barium hexathiohypodiphosphate in P21/c, no. 14, n-type carriers | HSE06+SOC | 300 K Seebeck coefficient when doped to 1e+18 carriers per cubic centimeter -661 uV/K | 300 K Seebeck coefficient when doped to 1e+19 carriers per cubic centimeter -463 uV/K | 300 K Seebeck coefficient when doped to 1e+20 carriers per cubic centimeter -264 uV/K | 300 K Seebeck coefficient when doped to 1e+21 carriers per cubic centimeter -74 uV/K
AsCuSiZr in P4/nmm, no. 129, n-type carriers | HSE06+SOC | 300 K Seebeck coefficient when doped to 1e+21 carriers per cubic centimeter -2 uV/K
AlInN2 in Pna21, no. 33, holes | HSE06+SOC | 300 K Seebeck coefficient when doped to 1e+18 carriers per cubic centimeter 647 uV/K | 300 K Seebeck coefficient when doped to 1e+19 carriers per cubic centimeter 451 uV/K | 300 K Seebeck coefficient when doped to 1e+20 carriers per cubic centimeter 267 uV/K | 300 K Seebeck coefficient when doped to 1e+21 carriers per cubic centimeter 116 uV/K
O2SnZn in C2/m, no. 12, n-type carriers | r2SCAN+SOC | 300 K Seebeck coefficient when doped to 1e+18 carriers per cubic centimeter -477 uV/K | 300 K Seebeck coefficient when doped to 1e+19 carriers per cubic centimeter -282 uV/K | 300 K Seebeck coefficient when doped to 1e+20 carriers per cubic centimeter -114 uV/K
Bi2MgSe4 in R-3m, no. 166, n-type carriers | r2SCAN+SOC (remark: The undoped crystal's own electrons and holes change the coefficient by 10 μV/K or more up to 10¹⁸ per cm³ at 600 K and up to 10¹⁹ at 900 K, and the second set's often at heavier doping and lower temperature too. Those values hang on the gap, and on giving electrons and holes the same relaxation time. r2SCAN usually makes a gap too narrow. HSE06 gives these bands a gap of 0.51 eV) | 300 K Seebeck coefficient when doped to 1e+18 carriers per cubic centimeter -290 uV/K | 300 K Seebeck coefficient when doped to 1e+19 carriers per cubic centimeter -125 uV/K | 300 K Seebeck coefficient when doped to 1e+20 carriers per cubic centimeter -37 uV/K
Mg2N4SiSn in I-42m, no. 121, n-type carriers | HSE06+SOC | 300 K Seebeck coefficient when doped to 1e+18 carriers per cubic centimeter -323 uV/K | 300 K Seebeck coefficient when doped to 1e+19 carriers per cubic centimeter -144 uV/K | 300 K Seebeck coefficient when doped to 1e+20 carriers per cubic centimeter -39 uV/K
As3Sr2Zn2 in C2/m, no. 12, n-type carriers | HSE06+SOC | 300 K Seebeck coefficient when doped to 1e+18 carriers per cubic centimeter -398 uV/K | 300 K Seebeck coefficient when doped to 1e+19 carriers per cubic centimeter -216 uV/K | 300 K Seebeck coefficient when doped to 1e+20 carriers per cubic centimeter -91 uV/K
ThRu4P12 in Im-3, holes | r2SCAN+SOC (remark: The undoped crystal's own electrons and holes change the coefficient by 10 μV/K or more up to 10¹⁸ per cm³ at 300 K, up to 10¹⁹ at 600 K and up to 10²⁰ at 900 K, and the second set's often at heavier doping and lower temperature too. Those values hang on the gap, and on giving electrons and holes the same relaxation time. r2SCAN usually makes a gap too narrow. HSE06 gives these bands a gap of 0.37 eV) | 300 K Seebeck coefficient when doped to 1e+18 carriers per cubic centimeter 244 uV/K | 300 K Seebeck coefficient when doped to 1e+19 carriers per cubic centimeter 144 uV/K | 300 K Seebeck coefficient when doped to 1e+20 carriers per cubic centimeter 40 uV/K
silica in Cc, no. 9, n-type carriers | HSE06+SOC | 300 K Seebeck coefficient when doped to 1e+18 carriers per cubic centimeter -417 uV/K | 300 K Seebeck coefficient when doped to 1e+19 carriers per cubic centimeter -225 uV/K | 300 K Seebeck coefficient when doped to 1e+20 carriers per cubic centimeter -75 uV/K
AgC2O6Y in C2/c, no. 15, n-type carriers | r2SCAN+SOC | 300 K Seebeck coefficient when doped to 1e+18 carriers per cubic centimeter -471 uV/K | 300 K Seebeck coefficient when doped to 1e+19 carriers per cubic centimeter -276 uV/K | 300 K Seebeck coefficient when doped to 1e+20 carriers per cubic centimeter -108 uV/K | 300 K Seebeck coefficient when doped to 1e+21 carriers per cubic centimeter -27 uV/K
kieserite (MgSO4·H2O), holes | r2SCAN+SOC (remark: The holes are so heavy that they may hop rather than move in bands, which the calculation assumes) | 300 K Seebeck coefficient when doped to 1e+18 carriers per cubic centimeter 724 uV/K | 300 K Seebeck coefficient when doped to 1e+19 carriers per cubic centimeter 526 uV/K | 300 K Seebeck coefficient when doped to 1e+20 carriers per cubic centimeter 331 uV/K | 300 K Seebeck coefficient when doped to 1e+21 carriers per cubic centimeter 159 uV/K
trilithium heptaphosphide in P212121, no. 19, n-type carriers | r2SCAN+SOC | 300 K Seebeck coefficient when doped to 1e+18 carriers per cubic centimeter -628 uV/K | 300 K Seebeck coefficient when doped to 1e+19 carriers per cubic centimeter -432 uV/K | 300 K Seebeck coefficient when doped to 1e+20 carriers per cubic centimeter -246 uV/K | 300 K Seebeck coefficient when doped to 1e+21 carriers per cubic centimeter -93 uV/K
silver sulfite in P21/c, no. 14, holes | r2SCAN+SOC | 300 K Seebeck coefficient when doped to 1e+18 carriers per cubic centimeter 632 uV/K | 300 K Seebeck coefficient when doped to 1e+19 carriers per cubic centimeter 434 uV/K | 300 K Seebeck coefficient when doped to 1e+20 carriers per cubic centimeter 240 uV/K | 300 K Seebeck coefficient when doped to 1e+21 carriers per cubic centimeter 77 uV/K
SbB3O6 in C2, holes | r2SCAN+SOC | 300 K Seebeck coefficient when doped to 1e+18 carriers per cubic centimeter 657 uV/K | 300 K Seebeck coefficient when doped to 1e+19 carriers per cubic centimeter 459 uV/K | 300 K Seebeck coefficient when doped to 1e+20 carriers per cubic centimeter 264 uV/K | 300 K Seebeck coefficient when doped to 1e+21 carriers per cubic centimeter 95 uV/K
Ag2AlGaO4 in P-3m1, no. 164, holes | r2SCAN+SOC | 300 K Seebeck coefficient when doped to 1e+18 carriers per cubic centimeter 784 uV/K | 300 K Seebeck coefficient when doped to 1e+19 carriers per cubic centimeter 586 uV/K | 300 K Seebeck coefficient when doped to 1e+20 carriers per cubic centimeter 388 uV/K | 300 K Seebeck coefficient when doped to 1e+21 carriers per cubic centimeter 191 uV/K
strontium orthostannate in Cmce, no. 64, n-type carriers | r2SCAN+SOC | 300 K Seebeck coefficient when doped to 1e+18 carriers per cubic centimeter -376 uV/K | 300 K Seebeck coefficient when doped to 1e+19 carriers per cubic centimeter -188 uV/K | 300 K Seebeck coefficient when doped to 1e+20 carriers per cubic centimeter -57 uV/K
AgIn2AsS2 in I-4m2, electrons | HSE06+SOC | 300 K Seebeck coefficient when doped to 1e+18 carriers per cubic centimeter -208 uV/K | 300 K Seebeck coefficient when doped to 1e+19 carriers per cubic centimeter -71 uV/K | 300 K Seebeck coefficient when doped to 1e+20 carriers per cubic centimeter -22 uV/K
Ga2S3 in Imm2, electrons | r2SCAN+SOC | 300 K Seebeck coefficient when doped to 1e+18 carriers per cubic centimeter -328 uV/K | 300 K Seebeck coefficient when doped to 1e+19 carriers per cubic centimeter -148 uV/K | 300 K Seebeck coefficient when doped to 1e+20 carriers per cubic centimeter -47 uV/K
InScSe2 in R-3m, no. 166, n-type carriers | HSE06+SOC | 300 K Seebeck coefficient when doped to 1e+18 carriers per cubic centimeter -521 uV/K | 300 K Seebeck coefficient when doped to 1e+21 carriers per cubic centimeter -64 uV/K
sodium selenate in Fddd, no. 70, holes | r2SCAN+SOC (remark: The holes are so heavy that they may hop rather than move in bands, which the calculation assumes) | 300 K Seebeck coefficient when doped to 1e+18 carriers per cubic centimeter 779 uV/K | 300 K Seebeck coefficient when doped to 1e+19 carriers per cubic centimeter 581 uV/K | 300 K Seebeck coefficient when doped to 1e+20 carriers per cubic centimeter 383 uV/K | 300 K Seebeck coefficient when doped to 1e+21 carriers per cubic centimeter 185 uV/K
Ruddlesden-Popper rubidium tetrachlorocadmate, holes | r2SCAN+SOC | 300 K Seebeck coefficient when doped to 1e+18 carriers per cubic centimeter 636 uV/K | 300 K Seebeck coefficient when doped to 1e+19 carriers per cubic centimeter 440 uV/K | 300 K Seebeck coefficient when doped to 1e+20 carriers per cubic centimeter 262 uV/K | 300 K Seebeck coefficient when doped to 1e+21 carriers per cubic centimeter 144 uV/K
Ga2SeTe3Zn in P1, no. 1, n-type carriers | HSE06+SOC | 300 K Seebeck coefficient when doped to 1e+18 carriers per cubic centimeter -312 uV/K | 300 K Seebeck coefficient when doped to 1e+19 carriers per cubic centimeter -135 uV/K | 300 K Seebeck coefficient when doped to 1e+20 carriers per cubic centimeter -66 uV/K
Ba3InB9O18 in P63/m, electrons | r2SCAN+SOC | 300 K Seebeck coefficient when doped to 1e+18 carriers per cubic centimeter -432 uV/K | 300 K Seebeck coefficient when doped to 1e+19 carriers per cubic centimeter -238 uV/K | 300 K Seebeck coefficient when doped to 1e+21 carriers per cubic centimeter -11 uV/K
Ba4O10Zr3 in I4/mmm, no. 139, holes | HSE06+SOC | 300 K Seebeck coefficient when doped to 1e+18 carriers per cubic centimeter 735 uV/K | 300 K Seebeck coefficient when doped to 1e+19 carriers per cubic centimeter 536 uV/K | 300 K Seebeck coefficient when doped to 1e+20 carriers per cubic centimeter 340 uV/K | 300 K Seebeck coefficient when doped to 1e+21 carriers per cubic centimeter 150 uV/K
TbAs in Fm-3m, holes | HSE06 | 300 K Seebeck coefficient when doped to 1e+18 carriers per cubic centimeter -6 uV/K | 300 K Seebeck coefficient when doped to 1e+19 carriers per cubic centimeter -6 uV/K | 300 K Seebeck coefficient when doped to 1e+20 carriers per cubic centimeter -5 uV/K | 300 K Seebeck coefficient when doped to 1e+21 carriers per cubic centimeter 13 uV/K
MoO2F2 in Pmc21, electrons | HSE06+SOC | 300 K Seebeck coefficient when doped to 1e+18 carriers per cubic centimeter -609 uV/K | 300 K Seebeck coefficient when doped to 1e+19 carriers per cubic centimeter -411 uV/K | 300 K Seebeck coefficient when doped to 1e+20 carriers per cubic centimeter -215 uV/K | 300 K Seebeck coefficient when doped to 1e+21 carriers per cubic centimeter -44 uV/K
L12 YAl3 in Pm-3m, holes | HSE06+SOC | 300 K Seebeck coefficient when doped to 1e+18 carriers per cubic centimeter 1 uV/K | 300 K Seebeck coefficient when doped to 1e+19 carriers per cubic centimeter 1 uV/K | 300 K Seebeck coefficient when doped to 1e+20 carriers per cubic centimeter 1 uV/K | 300 K Seebeck coefficient when doped to 1e+21 carriers per cubic centimeter 0 uV/K
MoZn7 in Fm-3m, no. 225, n-type carriers | HSE06+SOC | 300 K Seebeck coefficient when doped to 1e+18 carriers per cubic centimeter 2 uV/K | 300 K Seebeck coefficient when doped to 1e+19 carriers per cubic centimeter 2 uV/K | 300 K Seebeck coefficient when doped to 1e+20 carriers per cubic centimeter 2 uV/K | 300 K Seebeck coefficient when doped to 1e+21 carriers per cubic centimeter 2 uV/K
Ba4Hf3O10 in I4/mmm, holes | r2SCAN+SOC | 300 K Seebeck coefficient when doped to 1e+18 carriers per cubic centimeter 783 uV/K | 300 K Seebeck coefficient when doped to 1e+19 carriers per cubic centimeter 584 uV/K | 300 K Seebeck coefficient when doped to 1e+20 carriers per cubic centimeter 386 uV/K | 300 K Seebeck coefficient when doped to 1e+21 carriers per cubic centimeter 189 uV/K
thallium indium disulfide-III, holes | HSE06+SOC | 300 K Seebeck coefficient when doped to 1e+18 carriers per cubic centimeter 476 uV/K | 300 K Seebeck coefficient when doped to 1e+19 carriers per cubic centimeter 279 uV/K | 300 K Seebeck coefficient when doped to 1e+20 carriers per cubic centimeter 100 uV/K
cadmium selenate in Pmn21, no. 31, n-type carriers | HSE06+SOC | 300 K Seebeck coefficient when doped to 1e+18 carriers per cubic centimeter -362 uV/K | 300 K Seebeck coefficient when doped to 1e+19 carriers per cubic centimeter -175 uV/K | 300 K Seebeck coefficient when doped to 1e+20 carriers per cubic centimeter -50 uV/K
GaAl2Te3 in C2/m, electrons | r2SCAN+SOC | 300 K Seebeck coefficient when doped to 1e+18 carriers per cubic centimeter -537 uV/K | 300 K Seebeck coefficient when doped to 1e+19 carriers per cubic centimeter -340 uV/K | 300 K Seebeck coefficient when doped to 1e+20 carriers per cubic centimeter -158 uV/K | 300 K Seebeck coefficient when doped to 1e+21 carriers per cubic centimeter -54 uV/K